formula	symmetry	functional	result
SnGe7C4	#156	PBEsol	heat of formation 0.61 eV atom⁻¹
ZrTiCuZn	#28	r2SCAN	volumetric mass density 6.81 g cm⁻³